First-principles data

r2SCAN+rVV10 predicts that C17H16N4 (Pc, monoclinic) has a ΔE_hull of 239 meV atom⁻¹, a crystal binding energy relative to isolated atoms of 5.02 eV/atom and a mass per unit volume of 1.34 g/cm³.
r2SCAN+U gives Na2YPuO6 (R3, rhombohedral) a ΔE_hull of 49 meV atom⁻¹ and a mass per unit volume of 5.73 g/cm³.